## Pd5FeTe (No. 123)
r2SCAN meta-GGA results
N(EF): 0.54 per eV per atom

## Os3UB2 (No. 191)
r2SCAN meta-GGA results
N(EF): 0.40 per eV per atom

## Zn3Mg9Ba (No. 12)
r2SCAN meta-GGA results
N(EF): 0.35 per eV per atom

## Mn2Cr (No. 164)
r2SCAN meta-GGA results
N(EF): 0.68 per eV per atom